When a vanadium atom occupying an indium lattice site in bixbyite In2O3 is calculated with the study of a defect (r2SCAN, along one configuration coordinate), the defect emission linewidth (FWHM) at T = 300 K is 0.53 eV and the total Huang-Rhys (HR) factor of the defect centre is 10.1.
We ran the study of a defect (r2SCAN, along one configuration coordinate) on a nickel atom occupying an aluminum lattice site in ordered In0.5Al0.5P (space group P-4m2) and found that its defect emission linewidth (FWHM) at T = 300 K is 0.28 eV and its total Huang-Rhys (HR) factor of the defect centre is 7.3.
We ran the study of a defect (r2SCAN+rVV10, along one configuration coordinate) on a silicon atom occupying a selenium lattice site in ordered MgTe0.5Se0.5 (space group R3m) and found that its defect emission linewidth (FWHM) at T = 300 K is 0.64 eV and its total Huang-Rhys (HR) factor of the defect centre is 84.6.
When P on S's site in Sb8Se9S3 (space group P-1) is calculated with the study of a defect (r2SCAN+rVV10, along one configuration coordinate), the defect emission linewidth (FWHM) at T = 300 K is 0.34 eV and the total Huang-Rhys (HR) factor of the defect centre is 23.8.